Al2O3 (space group P21/c)
functional: DFT (r2SCAN)
Al 3p orbital occupancy per atom: 0.7
centroid of the occupied Al 3p PDOS (E_VBM = 0): -3.95 eV
O 2p orbital occupancy per atom: 5.2
centroid of the occupied O 2p PDOS (E_VBM = 0): -2.85 eV

K2AuCl4 (space group P4/mmm)
functional: r²SCAN+rVV10
K 3p orbital occupancy per atom: 6.0
centroid of the occupied K 3p PDOS (E_VBM = 0): -12.92 eV
Au 5d orbital occupancy per atom: 9.3
centroid of the occupied Au 5d PDOS (E_VBM = 0): -3.85 eV
Cl 3p orbital occupancy per atom: 5.6
centroid of the occupied Cl 3p PDOS (E_VBM = 0): -3.01 eV

Sr2CaGeN (space group P4/mmm)
functional: r²SCAN+rVV10
Ge 4s orbital occupancy per atom: 1.8
occupied Ge 4s band centre relative to EF: -7.04 eV
Ge 4p orbital occupancy per atom: 4.0
occupied Ge 4p band centre relative to EF: -0.62 eV
N 2p orbital occupancy per atom: 4.9
occupied N 2p band centre relative to EF: -1.06 eV

tetragonal FrBrCl (space group I4/mmm)
functional: r²SCAN+rVV10
Br 4p orbital occupancy per atom: 5.1
centroid of the occupied Br 4p PDOS (E_VBM = 0): -1.77 eV
Cl 3p orbital occupancy per atom: 5.7
centroid of the occupied Cl 3p PDOS (E_VBM = 0): -0.69 eV

monoclinic LaMgFeSnO6 (space group Pc)
functional: r²SCAN+U
Sn 5s orbital occupancy per atom: 0.6
centroid of the occupied Sn 5s PDOS (E_VBM = 0): -6.65 eV
Sn 5p orbital occupancy per atom: 0.9
centroid of the occupied Sn 5p PDOS (E_VBM = 0): -3.95 eV
O 2p orbital occupancy per atom: 5.1
centroid of the occupied O 2p PDOS (E_VBM = 0): -2.24 eV

tetragonal Y2Cu3Ga5 (space group P-4m2)
functional: DFT (r2SCAN)
Y 4d orbital occupancy per atom: 2.1
occupied Y 4d band centre relative to EF: -2.30 eV
Cu 3d orbital occupancy per atom: 9.7
occupied Cu 3d band centre relative to EF: -3.31 eV
Ga 4s orbital occupancy per atom: 1.1
occupied Ga 4s band centre relative to EF: -7.10 eV

tetragonal La2YAlO (space group P4/mmm)
functional: DFT (r2SCAN)
Al 3p orbital occupancy per atom: 2.2
occupied Al 3p band centre relative to EF: -1.49 eV
O 2p orbital occupancy per atom: 4.7
occupied O 2p band centre relative to EF: -5.78 eV

orthorhombic La3YIn (space group Cmcm)
functional: DFT (r2SCAN)
La 5d orbital occupancy per atom: 2.4
occupied La 5d band centre relative to EF: -1.01 eV
La 4f orbital occupancy per atom: 0.1
occupied La 4f band centre relative to EF: -0.64 eV
Y 4d orbital occupancy per atom: 1.8
occupied Y 4d band centre relative to EF: -1.04 eV

tetragonal KTl2Zn2F7 (space group I4/mmm)
functional: DFT (r2SCAN)
K 3p orbital occupancy per atom: 6.0
centroid of the occupied K 3p PDOS (E_VBM = 0): -10.90 eV
Tl 6s orbital occupancy per atom: 1.8
centroid of the occupied Tl 6s PDOS (E_VBM = 0): -2.20 eV
Tl 6p orbital occupancy per atom: 0.5
centroid of the occupied Tl 6p PDOS (E_VBM = 0): -3.08 eV

BaCuIn2Sn (space group I4mm)
functional: DFT (r2SCAN)
Ba 5p orbital occupancy per atom: 6.0
occupied Ba 5p band centre relative to EF: -13.77 eV
Cu 3d orbital occupancy per atom: 9.8
occupied Cu 3d band centre relative to EF: -3.02 eV
In 5s orbital occupancy per atom: 1.3
occupied In 5s band centre relative to EF: -5.23 eV

tetragonal Sr2AuZn3Ge4 (space group P-4m2)
functional: DFT (r2SCAN)
Ge 4p orbital occupancy per atom: 3.6
occupied Ge 4p band centre relative to EF: -2.84 eV

cubic La6Sb4O12Se3 (space group Fd-3m)
functional: DFT (r2SCAN)
La 5d orbital occupancy per atom: 1.2
centroid of the occupied La 5d PDOS (E_VBM = 0): -4.54 eV
La 4f orbital occupancy per atom: 0.2
centroid of the occupied La 4f PDOS (E_VBM = 0): -3.74 eV
Sb 5s orbital occupancy per atom: 1.5
centroid of the occupied Sb 5s PDOS (E_VBM = 0): -7.84 eV

cubic Mn7O12 (space group Im-3)
functional: r²SCAN+U
Mn 3d orbital occupancy per atom: 4.8
occupied Mn 3d band centre relative to EF: -4.78 eV
O 2p orbital occupancy per atom: 5.0
occupied O 2p band centre relative to EF: -4.17 eV

orthorhombic CuAsS2 (space group Pnma)
functional: r²SCAN+rVV10
Cu 3d orbital occupancy per atom: 9.7
centroid of the occupied Cu 3d PDOS (E_VBM = 0): -2.30 eV
As 4s orbital occupancy per atom: 1.8
centroid of the occupied As 4s PDOS (E_VBM = 0): -10.96 eV
As 4p orbital occupancy per atom: 2.7
S 3p orbital occupancy per atom: 4.6

Pb2ZrTiO6 (space group P4mm)
functional: DFT (r2SCAN)
Pb 6s orbital occupancy per atom: 1.8
centroid of the occupied Pb 6s PDOS (E_VBM = 0): -5.64 eV
Pb 6p orbital occupancy per atom: 0.9
centroid of the occupied Pb 6p PDOS (E_VBM = 0): -3.24 eV
Zr 4d orbital occupancy per atom: 1.8
centroid of the occupied Zr 4d PDOS (E_VBM = 0): -3.53 eV

tetragonal W2MoMn5B2 (space group P4/mbm)
functional: DFT (r2SCAN)
W 5d orbital occupancy per atom: 4.9
occupied W 5d band centre relative to EF: -2.93 eV
Mo 4d orbital occupancy per atom: 5.3
occupied Mo 4d band centre relative to EF: -3.13 eV
Mn 3d orbital occupancy per atom: 5.8
occupied Mn 3d band centre relative to EF: -2.51 eV